DFT results

With r²SCAN with HSE06 band edges, we obtain for a H interstitial defect (H_i) in Zn3CdS4 (P-43m, No. 215) a transition level above valence band (+1/-1) of 2.15 eV and a transition level below conduction band (+1/-1) of 0.79 eV.
With HSE06, we obtain for a Sb dopant on a Te site (Sb_Te) in Bi2Te4O11 (P21/c, No. 14) (site 4e at 0.18 0.64 0.07) a transition level above valence band (+1/-1) of 1.73 eV and a transition level below conduction band (+1/-1) of 2.33 eV.
Calculations on a (001)-oriented surface of InBa3P3 (Pnma, No. 62) (a half layer of Ba termination above Ba, P, P, P, Ba, In, In, Ba, P, P, P, Ba, 2 Ba and Ba) with r²SCAN+rVV10 yield a surface energy of 0.5 J/m².
With r²SCAN+U, we obtain for RuNiAcO6 (P312, No. 149) a bulk modulus of 149 GPa.